ScAuIn2 [I4/mmm] by r2SCAN → elastic constant (C11) 128 GPa, elastic constant (C12) 46.9 GPa, elastic constant (C13) 66.9 GPa, elastic constant (C33) 119 GPa, elastic constant (C44) 43.8 GPa, elastic constant (C66) 17.6 GPa
La3Mg3Au2In [P-62m] by r2SCAN → elastic constant (C11) 71.0 GPa, elastic constant (C12) 35.2 GPa, elastic constant (C13) 54.4 GPa, elastic constant (C33) 86.0 GPa, elastic constant (C44) 33.4 GPa
Ba4IrAg [C2/c] by r2SCAN → elastic constant (C46) -0.5 GPa
MgNiGa6 [R-3m] by r2SCAN → elastic constant (C11) 125 GPa, elastic constant (C12) 48.3 GPa, elastic constant (C13) 50.7 GPa, elastic constant (C33) 78.8 GPa, elastic constant (C44) 25.4 GPa, elastic constant (C14) -15.0 GPa
La4AsTe7 [P-4m2] by r2SCAN+rVV10 → elastic constant (C11) 102 GPa, elastic constant (C12) 55.2 GPa, elastic constant (C13) 33.6 GPa, elastic constant (C33) 102 GPa, elastic constant (C44) 29.6 GPa, elastic constant (C66) 42.3 GPa
KCd2Zn2P3 [R-3m] by r2SCAN → elastic constant (C11) 124 GPa, elastic constant (C12) 36.3 GPa, elastic constant (C13) 22.6 GPa, elastic constant (C33) 72.2 GPa, elastic constant (C44) 19.3 GPa, elastic constant (C14) 4.0 GPa
Ti2VAl3 [Cmmm] by r2SCAN → elastic constant (C44) 129 GPa, elastic constant (C55) 124 GPa, elastic constant (C66) 94.3 GPa
Mg4IrPdIn2 [P-6m2] by r2SCAN → elastic constant (C11) 149 GPa, elastic constant (C12) 98.6 GPa, elastic constant (C13) 38.8 GPa, elastic constant (C33) 126 GPa, elastic constant (C44) 22.0 GPa
Pb2Mn2CrO9 [P-1] by r2SCAN+U → elastic constant (C24) -4.7 GPa, elastic constant (C25) -2.6 GPa, elastic constant (C26) 0.1 GPa, elastic constant (C34) -1.3 GPa, elastic constant (C35) -2.8 GPa, elastic constant (C36) -2.3 GPa
Na5Co2S4Br [I4mm] by r2SCAN → elastic constant (C11) 62.1 GPa, elastic constant (C12) 23.3 GPa, elastic constant (C13) 22.2 GPa, elastic constant (C33) 63.8 GPa, elastic constant (C44) 16.4 GPa, elastic constant (C66) 16.6 GPa
Mg3Ag2Ga2 [Immm] by r2SCAN → elastic constant (C11) 86.5 GPa, elastic constant (C12) 35.9 GPa, elastic constant (C13) 35.6 GPa, elastic constant (C22) 133 GPa, elastic constant (C23) 59.1 GPa, elastic constant (C33) 130 GPa
Zn3Ta2O8 [C2/c] by r2SCAN → elastic constant (C44) 61.8 GPa, elastic constant (C55) 55.3 GPa, elastic constant (C66) 54.8 GPa, elastic constant (C15) -9.1 GPa, elastic constant (C25) 8.2 GPa, elastic constant (C35) -20.1 GPa
ordered RuAs0.5P1.5 [Pm] by r2SCAN → elastic constant (C11) 389 GPa, elastic constant (C12) 124 GPa, elastic constant (C13) 115 GPa, elastic constant (C22) 311 GPa, elastic constant (C23) 44.6 GPa, elastic constant (C33) 470 GPa
Ca5Al5Sn [P-6m2] by r2SCAN → elastic constant (C11) 88.5 GPa, elastic constant (C12) 25.4 GPa, elastic constant (C13) 23.7 GPa, elastic constant (C33) 87.2 GPa, elastic constant (C44) 22.3 GPa
Ni5Ga3Sn2 [Cmcm] by r2SCAN → elastic constant (C11) 257 GPa, elastic constant (C12) 106 GPa, elastic constant (C13) 103 GPa, elastic constant (C22) 253 GPa, elastic constant (C23) 97.4 GPa, elastic constant (C33) 203 GPa
C26H20Mn2N4O12P2 [P-1] by r2SCAN+rVV10 → elastic constant (C24) 1.6 GPa, elastic constant (C25) -2.4 GPa, elastic constant (C26) -1.7 GPa, elastic constant (C34) -0.3 GPa, elastic constant (C35) -7.4 GPa, elastic constant (C36) 2.0 GPa
Sc6Pt5Ga [P2/m] by r2SCAN → elastic constant (C11) 205 GPa, elastic constant (C12) 115 GPa, elastic constant (C13) 101 GPa, elastic constant (C22) 173 GPa, elastic constant (C23) 105 GPa, elastic constant (C33) 174 GPa
SnNSe [P21/c] by r2SCAN+rVV10 → elastic constant (C44) 35.3 GPa, elastic constant (C55) 4.7 GPa, elastic constant (C66) 1.9 GPa, elastic constant (C15) -2.1 GPa, elastic constant (C25) 5.2 GPa, elastic constant (C35) 8.8 GPa
Ca2MgScSe4 [P2/m] by r2SCAN → elastic constant (C44) 48.2 GPa, elastic constant (C55) 46.9 GPa, elastic constant (C66) 41.5 GPa, elastic constant (C15) -8.6 GPa, elastic constant (C25) 10.0 GPa, elastic constant (C35) 1.4 GPa
Sc4CTe2Se [P2/m] by r2SCAN → elastic constant (C46) 8.0 GPa
LaPtAuAl2 [P4/nmm] by r2SCAN → elastic constant (C11) 168 GPa, elastic constant (C12) 69.1 GPa, elastic constant (C13) 98.0 GPa, elastic constant (C33) 165 GPa, elastic constant (C44) 41.8 GPa, elastic constant (C66) 13.5 GPa
Ba2(C3O3N3)(OCN) [P-1] by r2SCAN → elastic constant (C45) 4.1 GPa, elastic constant (C46) -5.4 GPa, elastic constant (C56) -5.0 GPa
Y6N5 [C2/m] by r2SCAN → elastic constant (C44) 97.6 GPa, elastic constant (C55) 99.9 GPa, elastic constant (C66) 103 GPa, elastic constant (C15) 6.2 GPa, elastic constant (C25) -2.3 GPa, elastic constant (C35) 0.8 GPa
Ag5AsSe4 [P1] by r2SCAN+rVV10 → elastic constant (C44) 12.3 GPa, elastic constant (C55) 11.5 GPa, elastic constant (C66) 11.5 GPa, elastic constant (C14) 0.0 GPa, elastic constant (C15) -6.5 GPa, elastic constant (C16) -0.8 GPa
La2AuSn2 [C2/m] by r2SCAN → elastic constant (C44) 50.0 GPa, elastic constant (C55) 26.7 GPa, elastic constant (C66) 37.2 GPa, elastic constant (C15) -2.4 GPa, elastic constant (C25) 7.7 GPa, elastic constant (C35) 4.3 GPa
AgHg2InS4 [Cm] by r2SCAN+rVV10 → elastic constant (C44) 12.1 GPa, elastic constant (C55) 14.7 GPa, elastic constant (C66) 11.9 GPa, elastic constant (C15) 8.2 GPa, elastic constant (C25) -0.5 GPa, elastic constant (C35) 1.3 GPa
CaAgAl [Imma] by r2SCAN → elastic constant (C11) 119 GPa, elastic constant (C12) 25.8 GPa, elastic constant (C13) 40.9 GPa, elastic constant (C22) 130 GPa, elastic constant (C23) 43.2 GPa, elastic constant (C33) 104 GPa
LaCrO4(OH) [P21/c] by r2SCAN → elastic constant (C11) 111 GPa, elastic constant (C12) 47.4 GPa, elastic constant (C13) 66.1 GPa, elastic constant (C22) 117 GPa, elastic constant (C23) 51.8 GPa, elastic constant (C33) 106 GPa
Hf2AlB2 [Cmmm] by r2SCAN → elastic constant (C11) 384 GPa, elastic constant (C12) 87.6 GPa, elastic constant (C13) 116 GPa, elastic constant (C22) 253 GPa, elastic constant (C23) 127 GPa, elastic constant (C33) 290 GPa
C28H28CuN14 [P-1] by r2SCAN+rVV10 → elastic constant (C24) 1.8 GPa, elastic constant (C25) -0.2 GPa, elastic constant (C26) -1.4 GPa, elastic constant (C34) -3.6 GPa, elastic constant (C35) 8.2 GPa, elastic constant (C36) -3.2 GPa
CaScPt2Ga4 [Amm2] by r2SCAN → elastic constant (C11) 129 GPa, elastic constant (C12) 102 GPa, elastic constant (C13) 66.4 GPa, elastic constant (C22) 194 GPa, elastic constant (C23) 75.6 GPa, elastic constant (C33) 172 GPa
Hf7As4 [C2/m] by r2SCAN → elastic constant (C11) 221 GPa, elastic constant (C12) 99.2 GPa, elastic constant (C13) 117 GPa, elastic constant (C22) 229 GPa, elastic constant (C23) 111 GPa, elastic constant (C33) 198 GPa